First-principles data

- Al3B4 (aluminum boride) in R-3m, #166, spin-orbit: if heavy: isotropic Eliashberg theory in r²SCAN r2SCAN-based isotropic Migdal–Eliashberg critical temperature corrected for spin-orbit interaction where applicable 2.5 K